Calculated properties

NdBi2O4I (P4/mmm), N on O's site, in the growth that favours it most / r²SCAN with HSE06 band edges / ΔE_f(q = +2) with the Fermi energy at the VBM: 1.61 eV / ΔE_f(q = 0) with the Fermi energy at the VBM: 3.39 eV / ΔE_f(q = -1) with the Fermi energy at the VBM: 4.38 eV
In2SeS2 (P-3m1) / r²SCAN+rVV10 shifted to the HSE06 gap / static refractive index n(0): 2.86 / high-frequency relative permittivity: 8.15 / real refractive index (589 nm): 3.00 / Δn(λ → ∞): 0.088 / birefringence at a wavelength of 589 nm: 0.171 / E_onset (direct absorption, α = 1/μm): 1.49 eV
cubic boron monoarsenide, pair made of As on the B site and Si substituting for B (As_B–Si_B) / HSE / net magnetic moment of the defect with charge +3: 0 Bohr magnetons / net magnetic moment of the defect with charge +2: 1 Bohr magnetons / net magnetic moment of the defect with charge +1: 0 Bohr magnetons / net magnetic moment of the defect with charge 0: 1 Bohr magnetons / net magnetic moment of the defect with charge -1: 0 Bohr magnetons
RhSbSe (Pca21) / r²SCAN shifted to the HSE06 gap / index of refraction for a-polarized light (589 nm): 5.28 / refractive index n_b at 589 nm: 5.71 / refractive index at 589 nm for light polarized along c: 5.27
Na6GeI8 (Fm-3m) / r²SCAN+rVV10 / V_zz at the Na nucleus: 0.081 ×10²¹ V/m² / EFG asymmetry parameter η at the Na site: 0.62 / modulus of the sodium nuclear quadrupole coupling e²Qq/h: 0.204 MHz / highest Na NQR frequency: 0.108 MHz / V_zz at the Ge nucleus: 0.00 ×10²¹ V/m²
BaLa2ScO5 (Immm) / r²SCAN / spontaneous magnetization: 0.067 T / DOS spin polarization at E_F: 27 %
La3PS2 (P-3m1) / r²SCAN+rVV10 / V_zz at the P nucleus: 0.51 ×10²¹ V/m² / EFG asymmetry parameter η at the P site: 0.00 / V_zz at the S nucleus: -0.34 ×10²¹ V/m² / EFG asymmetry parameter η at the S site: 0.00 / modulus of the sulfur nuclear quadrupole coupling e²Qq/h: 0.572 MHz / highest S NQR frequency: 0.286 MHz
Cr3Ru13Si16 (R3) / r²SCAN / theoretical density: 7.72 g/cc / energy above the lowest-energy combination of other phases: 17 meV per atom / atomisation energy per atom: 5.80 eV atom⁻¹ / total DOS at the Fermi energy: 0.30 per eV per atom
sarcopside-type cobaltous phosphate (P21/c) / r²SCAN+U / valence band edge splitting ΔE_v between spin channels: 0.07 eV / width of the fully spin-polarized energy window above the CBM: 0.18 eV
dilithium sulfide (Pnma), -1.5% equibiaxial strain in (100) / DD-r²SCANH / computed direct gap E_g,dir: 6.203 eV
K2AgLiTeSe (I212121) / GGA-PBEsol / frequency of the lowest Γ-point optical mode (negative values denote imaginary frequencies): 48.92 cm⁻¹
PuI2Cl (Immm) / r²SCAN+rVV10 / shortest Pu–Cl distance: 2.73 Å / shortest Pu–I distance: 3.09 Å
PbMgAsO4F (C2/c) / HSE / computed direct gap E_g,dir: 4.928 eV / hole effective mass (harmonic mean over directions): 1.866 m₀
Al2GaN2As (P3m1) / GGA-PBEsol / frequency of the lowest Γ-point optical mode (negative values denote imaginary frequencies): 69.00 cm⁻¹
Sr2ZrPd3As4 (P-4m2) / r²SCAN / L*: 69 / a*: -3 / b* (CIELAB color): 4 / CIE 1976 a,b chroma: 5
SrZn2MnF8 (I-4) / r²SCAN+U shifted to the HSE06 gap / E_onset (direct absorption, α = 1/μm): 6.63 eV / computed blueshift of the absorption onset from the bandgap: 1.33 eV / E_onset (direct absorption, α = 10/μm): 7.58 eV / coefficient of direct absorption for 589 nm light: 0.00 per μm / ideal solar cell efficiency for a 0.5 μm thick absorber with direct absorption only: 0.0 %
K2Mn3V2O8(CO3) (P63/m), at T = 600 K / r²SCAN+U / lattice thermal conductivity (κ_l) along [100]: 1.4 W/mK / κ_L along b: 1.4 W/mK / lattice thermal conductivity along [001]: 1.5 W/mK
YbPdZn (Pnma) / r²SCAN / modulus of the zinc nuclear quadrupole coupling e²Qq/h: 6.63 MHz / highest Zn NQR frequency: 1.79 MHz
InAlN2 (Pmc21) / HSE / formation enthalpy: -0.7 eV atom⁻¹
DyCu4Al8 (I4/mmm) / r²SCAN / PDOS(E_F) of dysprosium 5d orbitals per eV per atom of Dy: 0.57 / PDOS(E_F) of copper 3d orbitals per eV per atom of Cu: 0.068 / PDOS(E_F) of aluminum 3p orbitals per eV per atom of Al: 0.18
Ba4AuBi2 (R-3m) / r²SCAN+rVV10 / ħω_p: 2.00 eV / root-mean-square Fermi velocity: 3.11 ×10⁵ m/s / interconnect figure of merit ρλ: 40.4 ×10⁻¹⁶ Ω m² / smallest intraband plasma frequency: 1.97 eV / largest principal value of ω_p: 2.05 eV / resistivity scaling figure of merit ρλ for the best axis: 38.4 ×10⁻¹⁶ Ω m²
B20 RuGe (P213), (100)-oriented surface / GGA-PBEsol / E_vac − E_F: 4.7 eV
Ni5SnSb (P4/mmm) / r²SCAN / PDOS(E_F) of nickel 3d orbitals per eV per atom of Ni: 0.50 / PDOS(E_F) of tin 5s orbitals per eV per atom of Sn: 0.017 / PDOS(E_F) of tin 5p orbitals per eV per atom of Sn: 0.37 / PDOS(E_F) of antimony 5s orbitals per eV per atom of Sb: 0.065 / PDOS(E_F) of antimony 5p orbitals per eV per atom of Sb: 0.20
Cu6TiNbSe8 (P-42m) / r²SCAN / G-modulus: 19.4 GPa / modulus of elasticity: 49.0 GPa / Poisson's coefficient ν: 0.26 / theoretical density: 5.30 g/cc / B: 34.5 GPa / universal anisotropy index A^U: 0.54